Simulation summary

compound  space group  method  atomic volume [Å³ per atom]
KMn4GeAs2  P4/mmm  r2SCAN meta-GGA  21.2
Ca6AuIn5  Cmmm  r2SCAN meta-GGA  27.5
lanthanum neptunium oxide (La2NpO6)  C2/m, monoclinic  r²SCAN+U  14.4
calcium zirconium antimonide (CaZrSb)  I4/mmm, tetragonal  r2SCAN meta-GGA  26.9